Calculated properties

* CrPt2Ni [I-4m2]: SevenNet-l3i5 (machine-learned potential) unit cell volume 110.0 Å³, number of formula units Z 2